DFT results

Within DFT-r2SCAN, Mg$_{2}$Ga$_{2}$O$_{5}$ [#12] is found to have a unit cell volume (Z = 4) of 361.4 Å³ and a volume per atom of 10.04 Å³.

Li2ZnSnSe4 [Pc] was studied in r2SCANh, where its unit cell volume equals 396.5 Å³ and its number of formula units Z equals 2.

Within PET-OMat-S (machine-learned potential), LaCuSi [#194] is found to have a unit cell volume of 128.6 Å³ and a number of atoms in the cell of 6.

Within DFT-r2SCAN, MgCuAg$_{2}$ [#139] is found to have a unit cell volume of 127.8 Å³, a number of atoms in the cell of 8 and a volume per atom of 15.97 Å³.

TiCoAgAl [#119] was studied in DFT (LDA), where its unit cell volume equals 109.3 Å³ and its number of formula units Z equals 2.

Within DFT-r2SCAN, Gd2NiAs2 [P63/mmc] is found to have a unit cell volume of 211.7 Å³ and a number of atoms in the cell of 10.

Within SevenNet-0 (machine-learned potential), Ta$_{2}$Ru$_{5}$Co [#123] is found to have a unit cell volume of 116.2 Å³ and a number of atoms in the cell of 8.

Nb2RuB2 [P4/mbm] was studied in DFT-r2SCAN, where its unit cell volume equals 118.6 Å³ and its number of atoms in the cell equals 10.

Sn2Pb4C3Ge3 [P3m1] was studied in PET-MAD-S 1.6 (machine-learned potential) (remark: doubtful: it relaxed to a cell whose proportions differ from the given one's by over 8%), where its unit cell volume equals 282.1 Å³ and its number of atoms in the cell equals 12.

Fr$_{2}$PoCl$_{4}$Br$_{2}$ [#139] was studied in DFT-r2SCAN, where its unit cell volume (18 atoms) equals 652.8 Å³.

Within HSE06+D3, Rb2(NO2)Br [Pbca] is found to have a unit cell volume (Z = 8) of 1278 Å³.

CaGa [#221] was studied in DFT-r2SCAN, where its unit cell volume (2 atoms) equals 48.56 Å³.

Within PET-MAD-S 1.6 (machine-learned potential), CaZn$_{2}$N$_{2}$ [#164] is found to have a unit cell volume (Z = 1) of 61.46 Å³ and a volume per atom of 12.29 Å³.

GeSi8As7 [P2/m] was studied in DFT-r2SCAN, where its unit cell volume (Z = 2) equals 824.3 Å³.

Within DFT-HSE06, Al5PtNi2 [I4/mmm] is found to have a unit cell volume of 212.4 Å³ and a number of formula units Z of 2.

Within r2SCAN+rVV10, MnPtF$_{6}$ [#148] is found to have a unit cell volume (hexagonal axes, Z = 3) of 303.6 Å³.

Within vdW-DF-cx, Fe$_{2}$NiSn$_{3}$ [#65] is found to have a unit cell volume of 208.9 Å³ and a number of formula units Z of 2.

Bi$_{7}$Ta$_{3}$O$_{18}$ [#12] was studied in DFT-r2SCAN, where its unit cell volume (112 atoms) equals 1634 Å³.

Within DFT-r2SCAN, Sr₂AuN [R3̄m] is found to have a unit cell volume (hexagonal axes) of 291.9 Å³ and a number of formula units Z of 3.

NbNiCo$_{4}$ [#216] was studied in DFT-r2SCAN (remark: doubtful), where its unit cell volume (24 atoms) equals 287.8 Å³.

Within DFT-r2SCAN, GdCu6O8Cl [Fm-3m] is found to have a unit cell volume (Z = 4) of 782.1 Å³.

Within MACE-MPA-0 (machine-learned potential), Mg$_{2}$CdHg$_{2}$Se$_{5}$ [#119] is found to have a unit cell volume of 586.9 Å³ and a number of formula units Z of 2.

Within DFT-HSE06, ZnAl$_{2}$GeN$_{4}$ [#31] is found to have a unit cell volume of 173.8 Å³ and a number of formula units Z of 2.

Within DFT-r2SCAN, NiAl$_{2}$ [#12] is found to have a unit cell volume of 159.0 Å³ and a number of formula units Z of 4.